Computed values

When SrAg2MnBr8 (P2/m) is calculated with r²SCAN+U+rVV10, the electric field gradient (EFG) Vzz at silver nuclei is -4.25 ×10²¹ V/m², the Ag quadrupolar asymmetry parameter ηQ is 0.66, the electric field gradient (EFG) Vzz at strontium nuclei is -4.32 ×10²¹ V/m², the Sr quadrupolar asymmetry parameter ηQ is 0.47, the unsigned quadrupole coupling constant (QCC) of Sr is 31.9 MHz and the highest Sr NQR frequency is 5.21 MHz.